Ca3MgIn16 (space group Pm, #6) / GGA-PBEsol / density 6.315 g/cm³ / mean distance to the nearest neighbour 3.032 Å / lattice constant a 6.272 Å / lattice constant b 6.064 Å / lattice constant c 13.70 Å / β of the conventional cell 90.94 °
Sc3MgHf (space group P2_1/m, #11) / r²SCAN / density 4.73 g/cm³
Ca2NiWO6 (space group P21/c) / r2SCAN+U / density 6.05 g/cm³ / energy above competing phases -3 meV/atom
MgGe3Se6 (space group R3, #146) / r2SCAN+rVV10 / density 4.99 g/cm³ / energy above competing phases 51 meV/atom / cohesive energy 3.50 eV/atom
thortveitite-type Ca2As2O7 (space group C2/m, #12) / r²SCAN / density 3.59 g/cm³ / energy above competing phases 11 meV/atom / cohesive energy 4.94 eV/atom
La2ScN3 (space group P6_3/mmc, #194) / r²SCAN / density 5.27 g/cm³ / energy above competing phases 189 meV/atom / cohesive energy 5.93 eV/atom
a-In-Ga-Zn-O (cation ratio In:Ga:Zn = 72:18:10) / r2SCAN+rVV10 (remark: a learned potential made the glass) / density 6.50 g/cm³
MgSb3Te2 (space group P-3m1, #164) / r2SCAN+rVV10 / density 6.18 g/cm³ / energy above competing phases 159 meV/atom / cohesive energy 2.75 eV/atom / states at Fermi level 0.52 per eV per atom